Task: estimate the PBE0-1/3 result for triclinic silver dimolybdate.
Answer: conventional cell volume (Z = 2) 309.7 Å³

Task: estimate the GFN1-xTB (tight binding) result for InGa$_{2}$AlP$_{4}$ (space group Pmm2).
Answer: volume of the conventional unit cell 183.1 Å³ and number of formula units Z 1

Q: What does DFT (r2SCAN) give for GaAlSiO4 (space group Pna21)?
A: The unit cell volume is 403.2 Å³ and the number of formula units Z is 4.

Task: estimate the DFT (r2SCAN) result for Ta$_{2}$V$_{3}$Cr (space group R$\bar{3}$m).
Answer: volume of the unit cell (hexagonal axes) 262.8 Å³, number of formula units Z 3 and volume per atom 14.60 Å³

Q: What does PET-OMat-S (machine-learned potential) give for MgPd$_{5}$Al$_{2}$ (space group Fmmm)?
A: The unit cell volume (Z = 4) is 482.7 Å³ and the volume per atom is 15.08 Å³.

Task: estimate the EAM (force field) result for Ta (space group Im-3m).
Answer: unit cell volume (2 atoms) 36.07 Å³ and volume per atom 18.03 Å³

Task: estimate the r2SCAN+D3(BJ) result for magnesium telluride (space group P$\bar{3}$m1).
Answer: volume of the conventional unit cell (4 atoms) 131.0 Å³

Task: estimate the rVV10 result for Sn$_{2}$PtS$_{6}$ (space group C2/m).
Answer: conventional cell volume 397.7 Å³ and number of atoms in the cell 18

Task: estimate the PET-OMat-S (machine-learned potential) result for NaLiBa$_{2}$Bi$_{2}$ (space group P$\bar{6}$2m).
Answer: unit cell volume 653.4 Å³ and number of formula units Z 3

Task: estimate the DFT (PBE) result for Ni$_{4}$MnCu$_{3}$ (space group I4/mmm).
Answer: volume of the unit cell 183.7 Å³ and number of formula units Z 2

Task: estimate the hybrid DFT (HSE06) result for Tl$_{8}$S$_{2}$TeSe (space group P$\bar{1}$) (remark: doubtful: it relaxed to a cell whose proportions differ from the given one's by over 8%).
Answer: volume of the conventional unit cell 421.6 Å³, number of atoms in the cell 12 and volume per atom 35.13 Å³

Q: What does DFT (PBEsol) give for CsKHgF$_{6}$ (space group P3m1) (remark: doubtful: two programs disagree under PBEsol)?
A: The conventional cell volume is 160.8 Å³, the number of atoms in the cell is 9 and the volume per atom is 17.87 Å³.

Q: What does MACE-MPA-0+D3(BJ) (machine-learned potential) give for MgV$_{2}$O$_{2}$F$_{8}$ (space group C2/m)?
A: The volume of the unit cell (Z = 2) is 404.3 Å³.

Q: What does DFT-LDA give for double perovskite cesium sodium yttrium chloride?
A: The unit cell volume (Z = 4) is 1130 Å³.

Task: estimate the DFT (r2SCAN) result for BaNi2Sn2O7 (space group I4/mmm) (remark: not the ground state).
Answer: conventional cell volume 292.6 Å³ and number of formula units Z 2

Q: What does DFT (PBEsol) give for Ba$_{2}$LaRhO$_{6}$ (space group C2/m)?
A: The unit cell volume is 304.3 Å³ and the number of formula units Z is 2.